Simulation summary

calcium lanthanum silicide CaLaSi2 (#38) by TM → density of states within about 0.2 eV of the Fermi energy 0.626 states/eV per atom, mean Fermi speed 3.044 10⁵ m/s